Simulation summary

[AM05] HfV₂O₆ (C2/m), (110) slab, thickness t = 6.5 Å: surface EA = 4.25 eV
[HSE] La₃SbN₂ (Pmmn), (001) slab, Sb termination above 2 La, from the bulk band edges: surface EA = 2.52 eV
[r²SCAN] CaP₄ (P2₁/c), (001) slab, Ca termination above P, from the bulk band edges: surface EA = 3.24 eV
[HSE] Ga₃AlN₄ (Cm), (11-1) slab, Ga₂N₂ termination above GaAlN₂, from the bulk band edges: surface EA = 2.70 eV
[HSE] monoclinic Cu2GeS3 (Cc), (010) surface, ending in CuGeS2 over Cu2S2, from the bulk band edges: surface EA = 4.50 eV
[HSE] LaInF6 (Fm-3m), (210) surface, ending in F over F and LaInF2, from the bulk band edges: surface EA = 2.38 eV
[rev-vdW-DF2] ScSb₃Se₄Te₂ (Cm), nanosheet, number of layers: 1 (remark: doubtful): surface EA = 4.97 eV
[HSE] Ca₃CoIrO₆ (R-3c), (11-20) slab, 2 Ca termination above 2 O, from the bulk band edges: surface EA = 2.24 eV
[r²SCAN] YWN₃ (Ama2), (100) slab, YWN₃ termination above YWN₃, from the bulk band edges: surface EA = 3.00 eV
[HISS+SOC] BaCdOS, film with its surfaces parallel to the (11-20) planes, film thickness ~8 Å, plane indexed on the ordered lattice, Ca replacing the outermost Ba atoms: EA = 2.65 eV
[r²SCAN+rVV10] ZrSe₃ (P2₁/m), (001) slab, 2 Se termination above Zr, from the bulk band edges: surface EA = 4.99 eV
[HISS] RbTlCdSe₂ (C2/m), (010) slab, thickness t = 8.8 Å: surface EA = 1.94 eV